Calculated properties

Crystal  Symmetry  Theory  Remark  Magnetic moment [μB per formula unit]
Am2O2Se  P-3m1, #164  DFT (r2SCAN)  -  12.0
HgMn3S4  Pmm2, #25  DFT (r2SCAN)  not the ground state  15.00
Fe2As2O7  P21/c, #14  DFT (PBEsol)  another spin order may be lower  8.05
Bi2O3  P1  DFT (r2SCAN)  -  0.00
double perovskite RuYSr2O6  -  r²SCAN+rVV10  -  0.00
CsWCl6  C2/c  r²SCAN+U  the magnetic order is undecided  1.00
Ru2CuOI6  P2/m, #10  r²SCAN+rVV10  the magnetic order is undecided  0.1
PdRhNiFe  Pmmm, #47  DFT (r2SCAN)  -  5.4
Nd2Sb3Te  P4mm, #99  r²SCAN+rVV10  4f moments left out  0.00
Cs2MnBr4F2  C2/m  r²SCAN+U  -  0.00
LaSbS3  P21/c  HSE06+D3  -  0.00
Pd3Mn2  Cmmm, #65  DFT (r2SCAN)  -  0.00